- monoclinic MoO3 (space group Pc): r2SCAN+U, an upper bound stabilisation energy of the polar phase relative to the non-polar reference -4.6 meV/atom, polarisation reversal barrier 8.3 meV/atom